Calculated properties

Compound; Symmetry; System; Theory; Result
rhombohedral Bi2Se3(0001)/cubic PbF2(111); -; -; r2SCAN+rVV10; "interface separation energy 0.358 J/m2; shortest interfacial contact distance 3.38 Å; potential step due to the interface dipole -0.186 eV"
hexagonal GdCr7N16 (20-21); P-6m2; terminated at a different atomic plane; r2SCAN meta-GGA; E_surf 0.87 J/m2
tetragonal MgCdZn2; I-4m2; -; PET-OMat-S (machine-learned potential); frequency of the lowest Γ-point optical mode (negative values denote imaginary frequencies) 72.82 1/cm
La4Ti3O12; R-3; -; G₀W₀@r2SCAN (with r2SCAN's spin-orbit coupling added); "computed smallest direct gap from G0W0 with spin-orbit coupling 4.96 eV; lowest direct bandgap relative to the fundamental bandgap (one-shot GW with spin-orbit interaction) 0.00 eV"
monoclinic MgCd2SeTe2; Cm; -; r2SCAN meta-GGA; "a-axis length 14.93 Å; lattice constant b 4.520 Å; c 6.353 Å; ρ 4.988 g/cm³; mean NN distance 2.679 Å; interaxial angle β in the conventional cell 115.0 deg"
Hf2Co3Ga4; Fmmm; -; r2SCAN meta-GGA; total DOS at the Fermi energy calculated with SOC 0.54 per eV per atom
monoclinic NiV(PO4)2; P2_1/m; 600 K; r2SCAN+U; "50% thermal conductivity accumulation frequency 74 1/cm; 90% thermal conductivity accumulation frequency 168 1/cm"
Pnma MoGe2(001) on Imm2 Cu2SnTe3(010); -; -; r2SCAN+rVV10; "interface separation energy 1.82 J/m2; shortest interfacial contact distance 2.36 Å; contact potential difference Φ(MoGe2) − Φ(Cu2SnTe3) -0.240 eV"